Computed values

crystal	space group	functional	remark	result
amorphous Ge$_{17}$S$_{83}$	-	r²SCAN+rVV10	a learned potential made the glass; its conductivities tend to be high	Cahill-Pohl minimum thermal conductivity at 300 K 0.31 W/(m K); Cahill-Pohl minimum thermal conductivity at high temperature 0.31 W/(m K); longitudinal speed of sound 2.44 km/s; transverse speed of sound 1.35 km/s
VGe	P213	DFT-PBEsol	-	lowest optical phonon at the zone centre (negative if imaginary) 122.9 cm⁻¹